First-principles data

Crystal & Space group & Case & Functional & Remark & Result \\
\hline
CuAu-type In₀.₅Ga₀.₅As & - & hydrogen–sulfur complex (Hᵢ–S_As), compositionally ordered alloy & DFT-HSE06 & - & net spin moment (charge +2) 0 μB; net spin moment (charge 0) 0 μB \\
α-quartz SiO₂ & P3₂21, No. 154 & gallium–boron complex (Ga_Si–B_Si) & DFT-HSE06 & the host may rearrange around B_Si–Ga_Si(0) & net spin moment (charge 0) 0 μB \\
baddeleyite-type HfO₂ & - & lithium–vacancy complex (Liᵢ–Va_Hf) & DFT-HSE06 & the atom fills the vacancy & net spin moment (charge -3) 0 μB \\